DFT results

Task: estimate the HSE06 result for CsPrTe3Zn (Cmcm) (remark: 4f levels left out).
Answer: calculated E_gap 2.01 eV
Measurements on it find a band gap of 2.12 eV (orthorhombic, approximate).

Q: What does r2SCAN+rVV10 give for C22H26N4O2S2 (P-1)?
A: The average atomic basin volume of carbon from Bader analysis is 9.3 Å3, the average atomic basin volume of hydrogen from Bader analysis is 6.0 Å3, the average atomic basin volume of oxygen from Bader analysis is 18.2 Å3, the average atomic basin volume of nitrogen from Bader analysis is 13.2 Å3 and the average atomic basin volume of sulfur from Bader analysis is 32.3 Å3.